First-principles data

Q: What does DFT-r2SCAN give for NbPd2Pt2 (No. 12)?
A: The Fermi-level DOS including spin-orbit effects is 0.68 per eV per atom.

Q: What does DFT-r2SCAN give for SrPdSn2 (No. 63)?
A: The Fermi-level DOS including spin-orbit effects is 0.39 per eV per atom.

Task: estimate the DFT-r2SCAN result for Ni6RhIr (No. 187).
Answer: Fermi-level DOS including spin-orbit effects 1.35 per eV per atom and cohesion energy calculated with SO coupling 4.85 eV per atom

Task: estimate the r2SCAN+rVV10 result for Pt2SbTe (No. 160).
Answer: Fermi-level DOS including spin-orbit effects 0.41 per eV per atom

Q: What does DFT-r2SCAN give for Ta5NiRu6 (Immm)?
A: The Fermi-level DOS including spin-orbit effects is 0.50 per eV per atom and the cohesion energy calculated with SO coupling is 6.93 eV per atom.

Q: What does DFT-r2SCAN give for Sr2Rh4Sn3 (No. 64)?
A: The Fermi-level DOS including spin-orbit effects is 0.42 per eV per atom.

Task: estimate the DFT-r2SCAN result for La2FeSn4 (No. 38).
Answer: Fermi-level DOS including spin-orbit effects 0.45 per eV per atom

Q: What does DFT-r2SCAN give for Mg4PdAu3 (No. 166)?
A: The Fermi-level DOS including spin-orbit effects is 0.24 per eV per atom.

Q: What does DFT-r2SCAN give for Am2AuP2O (C2/m)?
A: The Fermi-level DOS including spin-orbit effects is 0.74 per eV per atom.

Task: estimate the DFT-r2SCAN result for Pd6AuZn2 (No. 136).
Answer: Fermi-level DOS including spin-orbit effects 0.46 per eV per atom

Task: estimate the DFT-r2SCAN result for CaTiNbIr2 (No. 119).
Answer: Fermi-level DOS including spin-orbit effects 0.56 per eV per atom and cohesion energy calculated with SO coupling 5.86 eV per atom

Q: What does DFT-r2SCAN give for ScIrIn2 (No. 63)?
A: The Fermi-level DOS including spin-orbit effects is 0.46 per eV per atom.

Q: What does DFT-r2SCAN give for Sc2PtAl3 (R-3m)?
A: The Fermi-level DOS including spin-orbit effects is 0.66 per eV per atom and the cohesion energy calculated with SO coupling is 4.86 eV per atom.

Q: What does DFT-r2SCAN give for ScHfZr2As4 (No. 10)?
A: The Fermi-level DOS including spin-orbit effects is 0.43 per eV per atom.

Task: estimate the DFT-r2SCAN result for Rh5Sb (No. 65).
Answer: Fermi-level DOS including spin-orbit effects 1.07 per eV per atom

Q: What does DFT-r2SCAN give for Ba3Sr4Au2 (No. 12)?
A: The Fermi-level DOS including spin-orbit effects is 0.76 per eV per atom.

Task: estimate the DFT-r2SCAN result for Au5Zn4Al (No. 123).
Answer: Fermi-level DOS including spin-orbit effects 0.24 per eV per atom

Q: What does r2SCAN+rVV10 give for Na3La2PaSe6 (No. 12)?
A: The Fermi-level DOS including spin-orbit effects is 0.52 per eV per atom.

Q: What does DFT-r2SCAN give for Ca2Pd4ZnSb3 (No. 115)?
A: The Fermi-level DOS including spin-orbit effects is 0.41 per eV per atom.

Q: What does DFT-r2SCAN give for SrPt2Ge2 (P4/nmm)?
A: The Fermi-level DOS including spin-orbit effects is 0.42 per eV per atom.

Task: estimate the DFT-r2SCAN result for Ta5Al2Sn (No. 69).
Answer: Fermi-level DOS including spin-orbit effects 0.67 per eV per atom

Q: What does DFT-r2SCAN give for Hf4CuGaC2 (No. 187)?
A: The Fermi-level DOS including spin-orbit effects is 0.48 per eV per atom.

Q: What does DFT-r2SCAN give for Au14InSb (No. 38)?
A: The Fermi-level DOS including spin-orbit effects is 0.30 per eV per atom.

Task: estimate the DFT-r2SCAN result for TaFe2Al5 (No. 139).
Answer: Fermi-level DOS including spin-orbit effects 0.35 per eV per atom and cohesion energy calculated with SO coupling 4.58 eV per atom

Q: What does DFT-r2SCAN give for Sr3Au4Sn2 (No. 12)?
A: The Fermi-level DOS including spin-orbit effects is 0.45 per eV per atom.

Q: What does DFT-r2SCAN give for Ba3In7Sn4 (C2/m)?
A: The Fermi-level DOS including spin-orbit effects is 0.37 per eV per atom.

Task: estimate the DFT-r2SCAN result for TaNb2Mo (No. 123).
Answer: Fermi-level DOS including spin-orbit effects 1.04 per eV per atom

Task: estimate the DFT-r2SCAN result for ordered Ta0.5Nb0.5Mo (No. 225).
Answer: Fermi-level DOS including spin-orbit effects 0.52 per eV per atom

Q: What does DFT-r2SCAN give for Ca2PtB10 (No. 55)?
A: The Fermi-level DOS including spin-orbit effects is 0.04 per eV per atom and the cohesion energy calculated with SO coupling is 5.98 eV per atom.

Q: What does DFT-r2SCAN give for Sc2Ir4GaSi3 (P-4m2)?
A: The Fermi-level DOS including spin-orbit effects is 0.52 per eV per atom.

Task: estimate the DFT-r2SCAN result for Sc4SnAsTe2 (No. 10).
Answer: Fermi-level DOS including spin-orbit effects 0.34 per eV per atom

Task: estimate the DFT-r2SCAN result for YbMnCoGe2 (I-4m2).
Answer: Fermi-level DOS including spin-orbit effects 1.29 per eV per atom